First-principles data

| compound | space group | system | method | remark | result |
|---|---|---|---|---|---|
| ordered Mg0.5Zn0.5SiP2 | I-4, no. 82 | P 2p3/2 | HSE06 hybrid DFT | - | core-electron binding energy (CEBE) measured from the VB top 127.70 eV |
| Cs2ThSe3 (cesium thorium selenide) | C2/m, no. 12 | - | r2SCAN+rVV10 shifted to the HSE06 gap | - | direct absorption onset at α = 1 μm⁻¹ 3.51 eV; theoretical absorption edge offset above E_g 0.25 eV; direct absorption onset at α = 10 μm⁻¹ 3.70 eV; direct absorption coefficient at 589 nm 0.00 per μm; theoretical maximum power conversion efficiency of a 0.5 μm thick solar cell from direct absorption 1.1 % |
| CaPt3O6 (calcium platinum oxide) | Cmmm, no. 65 | conduction-band electrons | r2SCAN+SOC | The undoped crystal's own electrons and holes change the coefficient by 10 μV/K or more up to 10¹⁹ per cm³ at 300 K, up to 10²⁰ at 600 K and up to 10²¹ at 900 K, and the second set's often at heavier doping and lower temperature too. Those values, of which some even have their sign reversed, hang on the gap, and on giving electrons and holes the same relaxation time. r2SCAN usually makes a gap too narrow. HSE06 gives these bands a gap of 1.02 eV | peak relaxation-time-normalized power factor at 300 K 7.2 ×10¹⁰ W/(m K² s); peak relaxation-time-normalized power factor at 600 K 25 ×10¹⁰ W/(m K² s); peak relaxation-time-normalized power factor at 900 K 35 ×10¹⁰ W/(m K² s) |
| W2OF8 | P1, no. 1 | - | r2SCAN+U+rVV10 and HSE06 | signs depend on the cell's orientation | piezoelectric constant e31 0.09 C/m2; piezoelectric constant e32 -0.11 C/m2; piezoelectric constant e33 0.00 C/m2; piezoelectric constant e34 -0.02 C/m2; piezoelectric constant e35 0.03 C/m2; piezoelectric constant e36 0.06 C/m2 |
| YZn3InO6 (yttrium zinc indium oxide) | R3m, no. 160 | - | r2SCAN-L | doubtful: it includes the strain energy of another functional's geometry | formation energy per atom -1.96 eV atom⁻¹ |
| intermetallic Zr2Ni2Zn | Immm, no. 71 | - | r2SCAN meta-GGA | - | EFG V_zz (Zr) 2.38 ×10²¹ V/m²; quadrupole asymmetry parameter for zirconium 0.80; Zr NQCC (absolute value) 10.1 MHz; highest nuclear quadrupole resonance frequency of zirconium 2.77 MHz; EFG V_zz (Ni) 3.84 ×10²¹ V/m²; quadrupole asymmetry parameter for nickel 0.72 |
| In3BP3As | Amm2, no. 38 | - | BEEF-vdW | - | formation energy per atom 0.08 eV atom⁻¹ |
| ZrNbB4 (zirconium niobium boride) | P6/mmm, no. 191 | - | r2SCAN meta-GGA | metallic, and in good metals electrons carry most of the heat | κ_e (Wiedemann–Franz, 300 K) 110 W/mK; Pugh's ductility index (B/G) 1.18; longitudinal wave speed c_L 9.41 km/s; transverse elastic wave velocity v_t 5.94 km/s; mean acoustic wave velocity 6.53 km/s; Debye temperature 911 K; κ_L,min 2.6 W/mK |
| intermetallic PtAlNi | P3m1, no. 156 | - | SevenNet-0 (machine-learned potential) | - | elastic constant C44 29.52 GPa; ν_VRH 0.415; isotropic aggregate V_P 4.505 km/s; transverse sound velocity v_t of the polycrystalline aggregate 1.716 km/s; θ_D^el 240.2 K |
| MgPdPt4Sb (magnesium palladium platinum antimonide) | P4/mmm, no. 123 | - | PBEsol+SOC | - | temperature coefficient of resistance (TCR) at 300 K 0.35 % per K; ρ(77 K) 2.8 μΩ·cm; 8 nm wire resistivity at 300 K along the best of three axes 28 μΩ·cm; current-weighted MFP at 300 K 13 nm; Drude lifetime τ_D at T = 300 K 19 fs; κ_e (Wiedemann–Franz, 300 K) 51 W/mK |
| intermetallic Ni3Pt | P63/mmc, no. 194 | - | r2SCAN meta-GGA | - | EFG V_zz (Ni) -2.12 ×10²¹ V/m²; quadrupole asymmetry parameter for nickel 0.46; Ni NQCC (absolute value) 8.29 MHz; highest nuclear quadrupole resonance frequency of nickel 4.29 MHz |
| UTi2 | Fd-3m | - | HSE03 | - | theoretical band gap E_g 0.00 eV |